We ran r2SCAN+rVV10 on orthorhombic Sr2Sn(001)/cubic TlBr(100) and found that its work of separation (WoS) is 0.97 J m-2 and its shortest film–substrate distance is 2.94 angstrom.
We ran r2SCAN+rVV10 on cubic BP(110)/cubic AlSb(110) and found that its work of separation (WoS) is 1.45 J m-2, its shortest film–substrate distance is 2.24 angstrom and its interface dipole barrier is 1.01 eV.
When cubic SrTe(100)/cubic GaAs(110) is calculated with r2SCAN+rVV10, the work of separation (WoS) is 0.303 J m-2, the shortest film–substrate distance is 2.79 angstrom and the interface dipole barrier is -0.725 eV.
When Re(0001)/Ta-terminated Ta2N(10−11) is calculated with r2SCAN+rVV10, the interfacial cleavage energy is 5.14 J m-2, the effective work of adhesion min(W_sep, 2γ_metal) is 5.14 J m-2, the Young–Dupré contact angle is 52.9 degrees and the interfacial separation is 1.74 angstrom.
When Fm-3m Pt(111) on F-43m GaSb(111)A, fit 3 is calculated with r2SCAN+rVV10 (remark: this method failed a lab check: work of separation), the work of separation (WoS) is 2.81 J m-2.
When cubic ZrO2(111)/cubic PbSe(100) is calculated with r2SCAN+rVV10, the work of separation (WoS) is 0.47 J m-2, the shortest film–substrate distance is 2.60 angstrom and the interface dipole barrier is 0.31 eV.
When rhombohedral Ba3W2O9(01-12)/TiO2(101) (I4_1/amd) is calculated with r2SCAN+rVV10, the work of separation (WoS) is 0.65 J m-2, the shortest film–substrate distance is 1.97 angstrom and the interface dipole barrier is -1.12 eV.
We ran r2SCAN+rVV10 on Pm-3m ZrRu(110) on P-3m1 ZrS2(0001) (remark: this method failed a lab check: work of separation) and found that its work of separation (WoS) is 2.17 J m-2.
We ran r2SCAN+rVV10 on tetragonal InGaP2(100) [zincblende (110)]/tetragonal AgAlS2(101) and found that its work of separation (WoS) is 0.75 J m-2, its shortest film–substrate distance is 2.40 angstrom and its interface dipole barrier is -0.28 eV.
When hexagonal Co(0001)/orthorhombic InGaN2(010) [wurtzite (10-10)] is calculated with r2SCAN+rVV10 (remark: this method failed a lab check: work of separation), the work of separation (WoS) is 2.50 J m-2.
When rhombohedral PrAlO3(11-20)/tetragonal CuGaS2(110) is calculated with r2SCAN+rVV10, the work of separation (WoS) is 1.38 J m-2, the shortest film–substrate distance is 1.89 angstrom and the interface dipole barrier is -1.03 eV.
We ran r2SCAN+rVV10 on Pnma SrIn2O4(001) on F-43m AlP(110) and found that its work of separation (WoS) is 1.04 J m-2, its shortest film–substrate distance is 1.70 angstrom and its interface dipole barrier is -1.17 eV.
We ran r2SCAN+rVV10 on tetragonal AgLaOS(001)/rhombohedral CuGaO2(01-12) and found that its work of separation (WoS) is 0.808 J m-2, its shortest film–substrate distance is 2.38 angstrom and its interface dipole barrier is -0.0365 eV.
We ran r2SCAN+rVV10 on tetragonal ZrO2(001)/cubic MgSc2S4(110) and found that its work of separation (WoS) is 1.22 J m-2, its shortest film–substrate distance is 1.99 angstrom and its interface dipole barrier is -0.402 eV.
When Im-3m W(100) on I4/m Ti4O5(001) is calculated with r2SCAN+rVV10, the work of separation (WoS) is 3.36 J m-2 and the shortest film–substrate distance is 2.08 angstrom.
We ran r2SCAN+rVV10 on Fd-3m Ti2C(100) on Fm-3m Au(100) and found that its work of separation (WoS) is 2.71 J m-2, its shortest film–substrate distance is 2.34 angstrom and its contact potential difference (CPD) is -1.33 eV.
We ran r2SCAN+rVV10 on Im-3m Nb(110) on P4/nmm PrOBr(001) (remark: this method failed a lab check: work of separation) and found that its work of separation (WoS) is 0.57 J m-2.
When Cmcm InVO4(010) on C2/c Y2GeO5(20-1) is calculated with r2SCAN+rVV10, the work of separation (WoS) is 1.25 J m-2, the shortest film–substrate distance is 1.81 angstrom and the interface dipole barrier is 1.02 eV.
We ran r2SCAN+rVV10 on monoclinic YTaO4(001)/orthorhombic CaTiO3(010) and found that its work of separation (WoS) is 2.13 J m-2, its shortest film–substrate distance is 2.08 angstrom and its interface dipole barrier is 3.45 eV.
When rhombohedral Y2C(0001)/orthorhombic Zr2Se(010) is calculated with r2SCAN+rVV10, the work of separation (WoS) is 2.22 J m-2, the shortest film–substrate distance is 2.95 angstrom and the contact potential difference (CPD) is 0.250 eV.
We ran r2SCAN+rVV10 on rhombohedral Cs2O(0001)/tetragonal Ba2ZrO4(001) and found that its work of separation (WoS) is 0.261 J m-2, its shortest film–substrate distance is 3.42 angstrom and its interface dipole barrier is -0.0524 eV.
We ran r2SCAN+rVV10 on tetragonal AlInAs2(001) [zincblende (100)]/tetragonal BiOF(001) and found that its work of separation (WoS) is 0.457 J m-2, its shortest film–substrate distance is 2.36 angstrom and its interface dipole barrier is 0.765 eV.
We ran r2SCAN+rVV10 on P-6m2 MoC(10-10) on P6/mmm TiB2(10-11) and found that its work of separation (WoS) is 4.26 J m-2, its shortest film–substrate distance is 1.71 angstrom and its contact potential difference (CPD) is 0.723 eV.
When P63/mmc Ti2AlC(0001) on Pm-3m KHgF3(110) is calculated with r2SCAN+rVV10 (remark: this method failed a lab check: work of separation), the work of separation (WoS) is 4.86 J m-2.
In experiments on Ag on ZrO2, the work of adhesion is 0.43 J/m² (liquid metal). When Ag(001)/baddeleyite-structured ZrO2(−111) is calculated with r2SCAN+rVV10 (remark: this method failed a lab check: a work of adhesion's change between two substrates), the interfacial cleavage energy is 0.77 J m-2, the effective work of adhesion min(W_sep, 2γ_metal) is 0.77 J m-2 and the Young–Dupré contact angle is 114 degrees.
We ran r2SCAN+rVV10 on hexagonal Zr(0001)/cubic BaO(100) (remark: this method failed a lab check: work of separation) and found that its work of separation (WoS) is 1.35 J m-2.
We ran r2SCAN+rVV10 on V(110)/corundum-structured Al2O3(0001) (remark: this method failed a lab check: a work of adhesion's change between two substrates) and found that its interfacial cleavage energy is 2.00 J m-2, its effective work of adhesion min(W_sep, 2γ_metal) is 2.00 J m-2 and its Young–Dupré contact angle is 108 degrees.
When Im-3m Mo(110) on I-42d CuInTe2(110) is calculated with r2SCAN+rVV10 (remark: this method failed a lab check: work of separation), the work of separation (WoS) is 2.10 J m-2.
When cubic ScB12(111)/hexagonal Ru(0001) is calculated with r2SCAN+rVV10, the work of separation (WoS) is 6.20 J m-2, the shortest film–substrate distance is 2.14 angstrom and the contact potential difference (CPD) is 0.995 eV.
We ran r2SCAN+rVV10 on cubic Al(111)/cubic Lu2O3(110), lattice match 4 (remark: this method failed a lab check: work of separation) and found that its work of separation (WoS) is 1.19 J m-2.
When Fd-3m ZrMo2(110) on Fm-3m Cu(110), fit 3 is calculated with r2SCAN+rVV10, the work of separation (WoS) is 3.79 J m-2, the shortest film–substrate distance is 2.48 angstrom and the contact potential difference (CPD) is -0.573 eV.
We ran r2SCAN+rVV10 on hexagonal GaS(0001)/orthorhombic Zn2SnO4(101) [spinel (111)] and found that its work of separation (WoS) is 0.598 J m-2, its shortest film–substrate distance is 2.23 angstrom and its interface dipole barrier is -0.641 eV.